Crystal  Space group  Functional  Average Bader charge of In [e]  Average Bader charge of O [e]  Average Bader charge of N [e]
In3O3N  Ima2  r²SCAN  1.82  -1.31  -1.55